[BEEF-vdW] (11-20) Sr2SbBr surface (space group R-3m), 11.9 Å film: calculated band gap = 0.60 eV
[HSE12+SOC] ordered ZnS0.25Se0.25Te0.5 (space group I-42m): calculated band gap = 1.99 eV
[DFT-HSE06] Ag2MgTeSe4 (space group Imma): calculated band gap = 0.00 eV
[DFT-PBEsol] Pt3Au2Cu (space group P-3m1): calculated band gap = 0.00 eV